Computed values

With the study of doping limits (r2SCAN+rVV10, against HSE06's band edges), we obtain for ScAlCO [R$\bar{3}$m, no. 166] an E$_C$ − E$_F$ at the n-type doping limit of -0.339 eV and a lowest Fermi level attainable by p-type doping, referenced to the VBM of 0.04 eV.
With the study of doping limits (r2SCAN, against HSE06's band edges), we obtain for zircon (ZrSiO$_4$) an E$_C$ − E$_F$ at the n-type doping limit of 0.281 eV and a lowest Fermi level attainable by p-type doping, referenced to the VBM of 0.93 eV.
With the study of doping limits (r2SCAN+rVV10, against HSE06's band edges), we obtain for lanthanum diarsenide [P2$_1$/c, no. 14] an E$_C$ − E$_F$ at the n-type doping limit of -0.67 eV.
With the study of doping limits (r2SCAN, against HSE06's band edges), we obtain for magnesium monosulfide [F$\bar{4}$3m, no. 216] an E$_C$ − E$_F$ at the n-type doping limit of -0.62 eV and a lowest Fermi level attainable by p-type doping, referenced to the VBM of 0.56 eV.
With the study of doping limits (r2SCAN+rVV10, against HSE06's band edges), we obtain for Y$_2$I$_2$Cl [C2/m, no. 12] an E$_C$ − E$_F$ at the n-type doping limit of -0.79 eV.